Crystal; Symmetry; Method; Remark; Result
Pt; Fm-3m; OFR2; -; "cell volume 60.47 Å³; number of atoms in the cell 4"
Na4Al2Sc2Te3Se5; Cm; PBEsol; -; "cell volume 769.4 Å³; number of formula units Z 2"
VTa4HfC6; P-3m1; r2SCAN+D3(BJ)-ATM; -; "cell volume 130.9 Å³; number of atoms in the cell 12"
CaGeTe2; P4/mmm; HSE06; -; cell volume (4 atoms) 118.8 Å³
GeSi3; P2/m; revPBE; -; "cell volume 172.1 Å³; number of formula units Z 2"
Ni3PbC; Pm-3m; r2SCAN; -; "cell volume 59.95 Å³; number of formula units Z 1"
InGa4Al3Sb8; R3m; r2SCAN; -; "cell volume (hexagonal axes) 1433 Å³; number of formula units Z 3"
MgIn2SnAs4; I-42m; r2SCAN; -; "cell volume 449.0 Å³; number of formula units Z 2; volume per atom 28.06 Å³"
HfPd; P4/nmm; MS-B86bl; -; "cell volume (4 atoms) 71.85 Å³; volume per atom 17.96 Å³"
CsBaPtAu; P2_1/m; PBE; -; "cell volume 287.0 Å³; number of atoms in the cell 8; volume per atom 35.87 Å³"
BaSrRhGe; R3m; PBEsol; -; "cell volume (hexagonal axes, 12 atoms) 405.1 Å³; volume per atom 33.76 Å³"
beta-cristobalite SiO2; I-42d; BKS (force field); doubtful; cell volume (12 atoms) 203.1 Å³